GGA-PBEsol run on Ta4Mo (R-3m) finished: volume per atom = 17 Å^3/atom